{"compound": "Pt2NiGe", "space_group": "Fmmm", "method": "r²SCAN", "unit-cell volume (32 atoms) [Å³]": 443.8}
{"compound": "Ge2Si", "space_group": "I4/mmm", "method": "GFN1-xTB (tight binding)", "remark": "doubtful: it relaxed to a cell whose proportions differ from the given one's by over 8%", "unit cell volume [Å³]": 126.8, "number of atoms in the cell": 6}
{"compound": "Cs2MgH4", "space_group": "I4/mmm", "method": "r²SCAN", "unit-cell volume [Å³]": 273.6, "number of atoms in the cell": 14}
{"compound": "LaNi2B2C", "space_group": "I4/mmm", "method": "GGA-PBEsol", "cell volume [Å³]": 136.6, "number of formula units Z": 2}
{"compound": "Hf2Ti2SSe7", "space_group": "P3m1", "method": "HSE06+D3(BJ)", "unit-cell volume [Å³]": 260.6, "number of atoms in the cell": 12, "volume per atom [Å³]": 21.71}
{"compound": "Li3Mg2Pt3CdBi3", "space_group": "I-4m2", "method": "r²SCAN", "unit cell volume [Å³]": 448.1, "number of atoms in the cell": 24, "volume per atom [Å³]": 18.67}
{"compound": "ordered Sn0.3Ge0.6Si0.1", "space_group": "R3m", "method": "PET-OMat-S (machine-learned potential)", "unit cell volume (hexagonal axes) [Å³]": 814.8, "number of atoms in the cell": 30}
{"compound": "MgAl5", "space_group": "C2/m", "method": "MACE-MPA-0 (machine-learned potential)", "cell volume V (12 atoms) [Å³]": 207.8}
{"compound": "LaCu4In2", "space_group": "I4/mmm", "method": "vdW-DF2", "cell volume (14 atoms) [Å³]": 285.9}
{"compound": "Co2SiGe3", "space_group": "Pn-3m", "method": "DFT-LDA", "conventional cell volume (12 atoms) [Å³]": 164.7}
{"compound": "Au3In2Bi", "space_group": "Cmcm", "method": "r²SCAN", "unit cell volume (Z = 4) [Å³]": 564.5}
{"compound": "Na2MnP5O15", "space_group": "P21/m", "method": "r2SCAN+U", "unit cell volume (46 atoms) [Å³]": 599.8, "volume per atom [Å³]": 13.04}
{"compound": "TaSi5C5Sn", "space_group": "Cm", "method": "GGA-PBEsol", "volume of the conventional unit cell [Å³]": 304.4, "number of formula units Z": 2}
{"compound": "wurtzite HgSe", "method": "GGA-PBE", "unit-cell volume (Z = 2) [Å³]": 123.5}
{"compound": "KCu3Se3", "space_group": "Pm-3n", "method": "GGA-PBEsol", "unit cell volume [Å³]": 302.3, "number of atoms in the cell": 14}
{"compound": "PbTiO2S", "space_group": "P4/mmm", "method": "GGA-PBEsol", "cell volume V (Z = 1) [Å³]": 75.56, "volume per atom [Å³]": 15.11}
{"compound": "Nb8Re", "space_group": "I4/mmm", "method": "HSE", "volume of the unit cell (18 atoms) [Å³]": 312.6}
{"compound": "FeSi35C36", "space_group": "P3m1", "method": "r²SCAN", "unit-cell volume [Å³]": 747.4, "number of formula units Z": 1, "volume per atom [Å³]": 10.38}
{"compound": "Ag2CoSn", "space_group": "Pm", "method": "MACE-MPA-0 (machine-learned potential)", "unit cell volume (Z = 2) [Å³]": 139.4, "volume per atom [Å³]": 17.43}
{"compound": "ordered Ga0.25Al0.75P0.75Sb0.25", "space_group": "Pmm2", "method": "OFR2", "unit-cell volume [Å³]": 178.1, "number of atoms in the cell": 8}
{"compound": "TiBiS2", "space_group": "P-6m2", "method": "rSCAN", "conventional cell volume [Å³]": 87.49, "number of formula units Z": 1}
{"compound": "BaMgBiF", "space_group": "P4/nmm", "method": "r2SCAN+rVV10", "unit-cell volume (8 atoms) [Å³]": 211.4}
{"compound": "Sr3Au2Ga4", "space_group": "C2/m", "method": "GGA-PBEsol", "unit cell volume (Z = 2) [Å³]": 430.4, "volume per atom [Å³]": 23.91}
{"compound": "PtPd3Ni2Si3", "space_group": "Amm2", "method": "GGA-PBEsol", "volume of the unit cell [Å³]": 233.5, "number of atoms in the cell": 18}